DFT results

C14H14N6O (space group Cc)
functional: r2SCAN+rVV10
energy above the convex hull: 360 meV/atom
cohesive energy: 4.83 eV per atom
mass density: 1.41 g/cm3

HfCr₂Pt₉ (space group P4/mmm)
functional: r2SCAN meta-GGA
hafnium electric field gradient (EFG) asymmetry parameter: 0.00
V_zz(Cr): -0.23 ×10²¹ V/m²
chromium electric field gradient (EFG) asymmetry parameter: 0.00

interface of Ba₀.₅Ca₀.₅ZrO₃ with KTaO₃ on Ba₀.₅Ca₀.₅ZrO₃(001)
functional: a dielectric-dependent hybrid + SOC
remark: this method failed a lab check: barrier for electrons
CBO (KTaO₃ − Ba₀.₅Ca₀.₅ZrO₃): -1.537 eV

LiPa₃O₈ (space group I4/mmm)
functional: B3LYP
net magnetic moment μ: 0.0 Bohr magnetons per atom

double perovskite Ba₂NiOsO₆, 189Os Mössbauer effect
functional: r2SCAN meta-GGA
δ(Os) relative to the ¹⁸⁹Ir source: -0.67 mm/s
e²qQ for Os: 0.00 mm/s

SnTeS4 (space group P2/m)
functional: HSE06 hybrid DFT
calculated min. direct gap: 1.68 eV
calculated band gap in the presence of spin-orbit coupling: 1.28 eV
calculated minimum direct band gap with spin-orbit coupling: 1.62 eV

ZnRhF5 (space group C2/c), Al on Zn's site
functional: r2SCAN with HSE06 band edges
remark: further charges may be stable
photoluminescence linewidth at room temperature for recombination of a valence-band hole with the defect in charge state 0: 0.55 eV

TaCo₄Ga₃ (space group I4/mmm)
functional: r2SCAN meta-GGA
maximum atomic magnetic moment μ_max: 0.84 μB
saturation magnetization: 0.32 T
magnitude of the spin polarization at the Fermi level: 11 %
min(E_non-FM) − E_FM: 8 meV per magnetic atom

C₅H₆ClN₃O₂ (space group P1̄)
functional: r2SCAN+rVV10 shifted to the HSE06 gap
direct absorption edge (α = 1 μm⁻¹): 3.24 eV
calculated absorption edge offset above E_g: 0.06 eV
direct absorption edge (α = 10 μm⁻¹): 3.41 eV
α at 589 nm (direct transitions only): 0.00 per μm
ideal PCE at 0.5 μm absorber thickness (direct transitions only): 2.6 %

MnFe₃Co₂Ni₂ (space group Amm2)
functional: DFT (PBEsol)
remark: doubtful
net magnetic moment μ: 1.1 Bohr magnetons per atom

C₁₄H₉IN₂ (space group P1̄)
functional: r2SCAN + SOC
valence-band spin splitting: 0.00 meV
spin-splitting parameter α of the valence band: 0.00 eV Å
CB spin splitting: 0.00 meV
k-linear conduction-band spin-splitting coefficient: 0.00 eV Å

ordered Hf₀.₅Ti₀.₅S₂ (space group C2/m)
functional: r2SCAN and r2SCAN+rVV10
static dielectric constant κ: 204

ScNi₅ (space group P6/mmm), (303̄1) surface
functional: r2SCAN meta-GGA
surface formation energy: 2.2 J/m2

TaVPt6 (space group Cmmm), +1.6% biaxial strain in the (001) plane
functional: DFT (PBEsol)
softest optical mode frequency at q = 0 (negative if unstable): 52.61 1/cm

FrAuSiS₃ (space group C2/m)
functional: r2SCAN+rVV10
average QTAIM atomic volume of Fr: 42.8 Å^3
average QTAIM atomic volume of Au: 30.7 Å^3
average QTAIM atomic volume of Si: 5.7 Å^3
average QTAIM atomic volume of S: 30.8 Å^3

LiSiNO (space group Pmmn)
functional: DFT (PBEsol)
Hill shear modulus: 149.9 GPa
Hill-averaged Young's modulus: 348.2 GPa
Poisson's ratio (Hill): 0.162
v_L (polycrystal): 10.19 km/s
S-wave velocity of the polycrystalline material: 6.474 km/s

LaNi₂Al₅ (space group Immm)
functional: r2SCAN meta-GGA
volume-normalized absorption cross section of a small nanosphere in water (400–700 nm): 14 μm²/μm³
volume-normalized absorption cross section of a small nanosphere in water (700–1350 nm): 6.1 μm²/μm³

Rb₂AgAs₃Se₆ (space group P2₁/c), substitutional tin impurity at the arsenic site, site 4e at 0.34 0.54 0.37, in the growth that favours it most
functional: r2SCAN+rVV10 with HSE06 band edges
formation energy for E_F in the middle of the band gap: 0.51 eV

rutile TiO₂ (space group P4₂/mnm), substitutional iridium impurity at the titanium site
functional: r2SCAN with HSE06 band edges
remark: further charges may be stable
unpaired electron count at charge +2: 3
unpaired electron count at charge +1: 2
unpaired electron count at charge 0: 1
unpaired electron count at charge -1: 0.00

Cu₃PO₄ (space group I4̄2m)
functional: HSE06 + SOC
electrical conductivity per relaxation time σ/τ of the undoped material at 900 K: 0.0061 ×10¹⁸ per Ω m s

SrAg₂Al (space group P6₃/mmc)
functional: r2SCAN meta-GGA
V_zz(Al): 2.69 ×10²¹ V/m²
aluminum electric field gradient (EFG) asymmetry parameter: 0.00
Al NQCC (absolute value): 9.55 MHz
highest pure quadrupole resonance frequency of aluminum: 2.86 MHz

InAlTe₃ (space group P2₁/c), (010) surface, 8.1 Å film
functional: HSE06 hybrid DFT
calculated minimum direct band gap: 1.970 eV

TlErSe₂ (space group R3̄m)
functional: r2SCAN+rVV10
modulus of elasticity in shear: 28.1 GPa
modulus of elasticity: 70.4 GPa
transverse contraction ratio: 0.25
mass density: 7.88 g/cm3
bulk modulus B: 47.7 GPa
elastic anisotropy (universal index): 0.77
experiment: TlErSe2 (monoclinic): density 7.56 g/cm³ (X-ray)

BaLaMnTe₄ (space group P2₁/m)
functional: r2SCAN+rVV10
modulus of elasticity in shear: 18.7 GPa
modulus of elasticity: 47.7 GPa
transverse contraction ratio: 0.28
mass density: 5.88 g/cm3
bulk modulus B: 35.2 GPa
elastic anisotropy (universal index): 0.54